Simulation summary

When MgIrCuSn (F-43m) is calculated with r2SCAN meta-GGA, the unscreened plasma energy of free electrons is 6.80 eV, the sunlight absorbed by an opaque piece is 36 %, the daylight through a 10 nm film is 39 % and the mean interband ε2 from 800 to 2500 nm is 19.

We ran r2SCAN meta-GGA on Zr₆BSb₂ (P6̄2m, No. 189) and found that its unscreened plasma energy of free electrons is 2.12 eV, its least unscreened plasma energy over polarisations is 1.16 eV, its lowest plasmon is 17.18 eV, its sunlight absorbed by an opaque piece is 46 %, its daylight through a 10 nm film is 27 % and its width of hyperbolic range is 0.00 eV.